Simulation summary

When In$_{4}$La$_{2}$CaSr (space group R$\bar{3}$m, no. 166) is calculated with r²SCAN, the lightness (L*) is 86, the a* value is -3, the CIE b* is 2 and the CIE 1976 a,b chroma is 4.